DFT results

## Ta-Fe compound TaFe2 in Fd-3m
hybrid DFT (HSE06) results
cell volume (Z = 8): 342.7 Å³
volume per atom: 14.28 Å³